{"formula": "LiMoOBr2F3", "sg": "P-1", "case": "(-112) surface plane", "xc": "r²SCAN+rVV10", "remark": "perhaps lowered by a distortion", "surface energy [J/m2]": 0.11}
{"formula": "Pd2HgPb", "sg": "Fm-3m", "case": "(110) surface plane", "xc": "r2SCAN meta-GGA", "surface energy [J/m2]": 0.66}
{"formula": "LiInHf2S6", "sg": "I41/amd", "case": "(112) surface plane", "xc": "r²SCAN+rVV10", "surface energy [J/m2]": 0.67}
{"formula": "V3Mn4Al", "sg": "Im-3m", "case": "(110) surface", "xc": "r2SCAN meta-GGA", "surface energy [J/m2]": 2.14}
{"formula": "KPO2F2", "sg": "Pnma", "case": "(210) surface plane, F termination above OF", "xc": "r2SCAN meta-GGA", "surface energy [J/m2]": 0.14}
{"formula": "Gd2S3-type Y2O3", "sg": "Pnma", "case": "(001) surface, 6.4 Å film", "xc": "DFT (PBEsol)", "surface energy [J/m2]": 1.47, "experimental value": "Y2O3 (cubic, Ia-3): mean surface energy = 1.66 J/m² (surface enthalpy)"}
{"formula": "Bi2CoO3(SO4)", "sg": "Pbcm", "case": "(010) surface plane, BiO termination above 2 O", "xc": "r²SCAN+U+rVV10", "surface energy [J/m2]": 0.87}
{"formula": "Co3Al2B2", "sg": "Cmmm", "case": "(010) surface plane", "xc": "r2SCAN meta-GGA", "surface energy [J/m2]": 1.94}
{"formula": "Te4I", "sg": "R-3m", "case": "(0001) surface", "xc": "r²SCAN+rVV10", "remark": "perhaps lowered by a distortion", "surface energy [J/m2]": 0.19}
{"formula": "AgAs2", "sg": "P21/c", "case": "(001) surface plane, d_slab = 3.9 Å", "xc": "r2SCAN meta-GGA", "surface energy [J/m2]": 0.58}
{"formula": "La4GeSbTe2", "sg": "P2/m", "case": "(10-1) surface plane", "xc": "r²SCAN+rVV10", "surface energy [J/m2]": 0.68}
{"formula": "In4GaPAs4", "sg": "Cm", "case": "(010) surface plane, d_slab = 6.3 Å", "xc": "HSE06 hybrid DFT", "surface energy [J/m2]": 0.61}
{"formula": "LiMg2SbP", "sg": "Cmcm", "case": "(100) surface", "xc": "r²SCAN+rVV10", "surface energy [J/m2]": 0.60}
{"formula": "double perovskite Ba2InSbO6", "case": "(311) surface plane", "xc": "r2SCAN meta-GGA", "remark": "may be polar", "surface energy [J/m2]": 1.35}
{"formula": "YWN2", "sg": "Pnma", "case": "(011) surface plane", "xc": "r²SCAN+rVV10", "surface energy [J/m2]": 2.33}
{"formula": "SrMg2Ga2N4", "sg": "P4/m", "case": "(110) surface plane", "xc": "r2SCAN meta-GGA", "surface energy [J/m2]": 1.26}
{"formula": "V5MnRu6", "sg": "Cmmm", "case": "(010) surface, 18.9 Å film", "xc": "PET-OMat-S (machine-learned potential)", "remark": "not the ground state", "surface energy [J/m2]": 2.40}
{"formula": "Sr3In4Ga2", "sg": "C2/m", "case": "(010) surface plane, d_slab = 9.7 Å", "xc": "r²SCAN+SOC", "remark": "doubtful: it includes the strain energy of another functional's geometry", "surface energy [J/m2]": 0.75}
{"formula": "RuTa2O7F", "sg": "Cmmm", "case": "(100) surface", "xc": "r2SCAN meta-GGA", "surface energy [J/m2]": 0.72}
{"formula": "Ca3Cu2Zn2As4", "sg": "P-3m1", "case": "(0001) surface plane, Zn termination above As", "xc": "r2SCAN meta-GGA", "surface energy [J/m2]": 0.52}
{"formula": "RuPd2NiGe2", "sg": "P42/nmc", "case": "(100) surface, 7.3 Å film", "xc": "PET-OMat-S (machine-learned potential)", "surface energy [J/m2]": 1.42}
{"formula": "BaLaSbTe", "sg": "R3m", "case": "(21-34) surface plane", "xc": "r2SCAN meta-GGA", "surface energy [J/m2]": 0.60}
{"formula": "cryolite-type Na3InF6", "case": "(10-2) surface plane", "xc": "r2SCAN meta-GGA", "surface energy [J/m2]": 0.49}
{"formula": "MgPt2Al", "sg": "P4/mmm", "case": "(001) surface plane", "xc": "r2SCAN meta-GGA", "surface energy [J/m2]": 1.50}